{"compound": "AsB2Ir5Mg2", "space_group": "P4/mbm, no. 127", "method": "DFT-r2SCAN", "average Bader volume per Mg atom [Å3]": 5.1, "average Bader volume per Ir atom [Å3]": 18.9, "average Bader volume per B atom [Å3]": 6.4, "average Bader volume per As atom [Å3]": 13.2}
{"compound": "CaAu5Zn", "space_group": "I-4m2", "method": "DFT-r2SCAN", "average Bader volume per Ca atom [Å3]": 13.2, "average Bader volume per Au atom [Å3]": 21.4, "average Bader volume per Zn atom [Å3]": 12.4}
{"compound": "Bi2Pb2S3Se2", "space_group": "P-3m1, no. 164", "method": "r2SCAN+rVV10", "average Bader volume per Pb atom [Å3]": 24.1, "average Bader volume per Bi atom [Å3]": 23.8, "average Bader volume per Se atom [Å3]": 33.6, "average Bader volume per S atom [Å3]": 27.4}
{"compound": "Ba2ZnOsO6", "space_group": "Fm-3m", "method": "DFT-r2SCAN", "average Bader volume per Ba atom [Å3]": 21.0, "average Bader volume per Zn atom [Å3]": 8.6, "average Bader volume per Os atom [Å3]": 9.8, "average Bader volume per O atom [Å3]": 12.0}
{"compound": "La3NiPd", "space_group": "P21/m, no. 11", "method": "DFT-r2SCAN", "average Bader volume per La atom [Å3]": 27.6, "average Bader volume per Ni atom [Å3]": 21.2, "average Bader volume per Pd atom [Å3]": 31.7}
{"compound": "KO3V", "space_group": "Pbcm, no. 57", "method": "DFT-r2SCAN", "average Bader volume per K atom [Å3]": 19.2, "average Bader volume per V atom [Å3]": 7.6, "average Bader volume per O atom [Å3]": 17.2}
{"compound": "Cu3S4Sn", "space_group": "P-43m, no. 215", "method": "DFT-r2SCAN", "average Bader volume per Cu atom [Å3]": 13.4, "average Bader volume per Sn atom [Å3]": 18.4, "average Bader volume per S atom [Å3]": 23.7}
{"compound": "AlSiW", "space_group": "I4mm, no. 107", "method": "DFT-r2SCAN", "average Bader volume per W atom [Å3]": 21.2, "average Bader volume per Al atom [Å3]": 5.9, "average Bader volume per Si atom [Å3]": 15.7}
{"compound": "CrRb3Se6Y2", "space_group": "C2/m, no. 12", "method": "r2SCAN+rVV10", "average Bader volume per Rb atom [Å3]": 27.6, "average Bader volume per Y atom [Å3]": 15.2, "average Bader volume per Cr atom [Å3]": 11.6, "average Bader volume per Se atom [Å3]": 35.8}
{"compound": "MgMnO7P2", "space_group": "C2, no. 5", "method": "r2SCAN+U", "average Bader volume per Mg atom [Å3]": 4.8, "average Bader volume per Mn atom [Å3]": 10.7, "average Bader volume per P atom [Å3]": 2.7, "average Bader volume per O atom [Å3]": 14.3}
{"compound": "Ni3Si2Y", "space_group": "C2/m, no. 12", "method": "DFT-r2SCAN", "average Bader volume per Y atom [Å3]": 14.0, "average Bader volume per Ni atom [Å3]": 13.5, "average Bader volume per Si atom [Å3]": 14.5}
{"compound": "CrPd12Sb3", "space_group": "P4/mmm, no. 123", "method": "DFT-r2SCAN", "average Bader volume per Cr atom [Å3]": 11.3, "average Bader volume per Pd atom [Å3]": 16.0, "average Bader volume per Sb atom [Å3]": 17.0}
{"compound": "BiCa2O6Ta", "space_group": "P21/m, no. 11", "method": "DFT-r2SCAN", "average Bader volume per Ca atom [Å3]": 12.0, "average Bader volume per Bi atom [Å3]": 17.3, "average Bader volume per Ta atom [Å3]": 9.3, "average Bader volume per O atom [Å3]": 14.3}
{"compound": "Br11IrLa6", "space_group": "C2/m, no. 12", "method": "r2SCAN+rVV10", "average Bader volume per La atom [Å3]": 22.9, "average Bader volume per Ir atom [Å3]": 38.0, "average Bader volume per Br atom [Å3]": 34.6}
{"compound": "Pd7GaP2Te2", "space_group": "I4/mmm", "method": "DFT-r2SCAN", "average Bader volume per Pd atom [Å3]": 17.0, "average Bader volume per Ga atom [Å3]": 12.5, "average Bader volume per P atom [Å3]": 16.5, "average Bader volume per Te atom [Å3]": 25.9}
{"compound": "Sr2Au4Sn3Sb", "space_group": "P-4m2", "method": "DFT-r2SCAN", "average Bader volume per Sr atom [Å3]": 20.6, "average Bader volume per Au atom [Å3]": 28.2, "average Bader volume per Sn atom [Å3]": 24.3, "average Bader volume per Sb atom [Å3]": 27.8}